{"formula": "Fe-Zn-Ga-Al compound Fe4Zn3GaAl4", "sg": "Imm2", "xc": "DFT (PBEsol)", "mean atomic volume [Å³/atom]": 12.4}
{"formula": "ordered SnSe0.5S1.5", "sg": "Pm", "xc": "r2SCAN+rVV10", "mean atomic volume [Å³/atom]": 23.9}